## tetragonal Ge3O4 in P4_2/mbc, fluorine substitutional on oxygen (FO), site 8g at 0.33 0.83 0.25
r²SCAN with HSE06 band edges results
(-/+) defect level above the top of the valence band: 1.99 eV
(-/+) defect level below the bottom of the conduction band: 1.19 eV

## triclinic C9H15N3O in P-1
r²SCAN+rVV10 shifted to the HSE06 gap results
direct-transition absorption onset at α = 1 × 10⁴ cm⁻¹: 4.85 eV
calculated absorption onset relative to the band gap: 0.09 eV
direct-transition absorption onset at α = 10 × 10⁴ cm⁻¹: 4.95 eV
direct absorption coefficient at 589 nm: 0.00 per μm
theoretical maximum power conversion efficiency of a 0.5 μm thick solar cell from direct absorption: 0.0 %

## orthorhombic TbCoO3
r²SCAN+U results
electron DOS mass mde: 3.0 m₀
300 K effective density of conduction-band states NC: 1.3e+20 cm^-3
energy separation to the next conduction band: 0.00 eV
effective hole mass: 6.2 m₀
m*_DOS,h: 18 m₀
300 K effective density of valence-band states NV: 2e+21 cm^-3

## zinc-blende ZnS in F-43m
HSEsol results
length of lattice vector a: 5.366 Å
lab value: a = 5.41 Å (cubic, 300 K)

## monoclinic Na2CaNpBr8 in P2/m
r²SCAN+rVV10 results
distance between the nearest neptunium and bromine atoms: 2.75 Å
distance between the nearest calcium and bromine atoms: 2.77 Å
distance between the nearest sodium and bromine atoms: 2.81 Å

## tetragonal Ba2Zn in I4/mmm, (001) surface
r²SCAN+rVV10 results
WF: 2.7 eV

## monoclinic KMgVCl6 in C2/c
r²SCAN+U+rVV10 results
me*: 12.00 m₀

## kesterite Cu2ZnGeS4 in I-4, S 2p3/2 core level
HSE06 results
binding energy with respect to the top of the valence band: 161.45 eV

## monoclinic C6H5BF2O2 in P2_1/c
r²SCAN+rVV10 results
number of electrons in occupied 2p states per C atom: 2.7
occupied C 2p band center relative to the valence band maximum: -4.66 eV
number of electrons in occupied 1s states per H atom: 0.6
occupied H 1s band center relative to the valence band maximum: -6.30 eV
number of electrons in occupied 2p states per B atom: 1.3
occupied B 2p band center relative to the valence band maximum: -5.18 eV

## Cu2ZnPbSe4 in I-4, at 4 GPa
PET-OMat-S (machine-learned potential) results
atomic volume: 23 Å³ per atom

## monoclinic SrVP2O8 in C2/m
HSE12s results
remark: doubtful
me*: 3.63 m₀

## orthorhombic Ca5In2Sb6 in Pbam, at 600 K
r²SCAN+rVV10 results
a-axis lattice thermal conductivity of a single 100 nm grain: 0.53 W/m·K
b-axis κph within one 100 nm crystallite: 0.58 W/m·K
κL along c in a single 100 nm grain: 0.89 W/m·K